First-principles data

Compound; Symmetry; Case; Method; Remark; Net spin moment (charge 0) [μB]
zinc-blende InP; F-43m; Be on In's site next to a vacancy of In; HSE06; "Be_In–v_In(0) can rearrange into a lower defect; the host may rearrange around Be_In–v_In(0); Be_In–v_In can rearrange into a lower defect"; 0